First-principles data

compound & space group & system & functional & remark & result \\
\hline
KTlTcBr$_{6}$ & No. 163 & - & r²SCAN+rVV10 & - & K 3p orbital occupancy per atom 6.0; band center ε_3p − E$_{VBM}$ of occupied K states -12.38 eV; Tl 6s orbital occupancy per atom 1.9; band center ε_6s − E$_{VBM}$ of occupied Tl states -3.69 eV; Tl 6p orbital occupancy per atom 0.8; Tc 4d orbital occupancy per atom 5.3 \\
Mn$_{3}$In$_{2}$Te$_{3}$O$_{18}$ & No. 155 & - & DFT (r2SCAN) & - & incompressibility 135 GPa \\
Co$_{4}$ZnGa$_{3}$ & No. 166 & - & DFT (r2SCAN) & - & incompressibility 163 GPa \\
6H-perovskite Ba$_{3}$MgSb$_{2}$O$_{9}$ & - & Li$_{Mg}$, in the growth that favours it most & r²SCAN with HSE06 band edges & further charges may be stable & formation energy at the VBM for charge state 0 1.61 eV; formation energy at the VBM for charge state -1 2.39 eV \\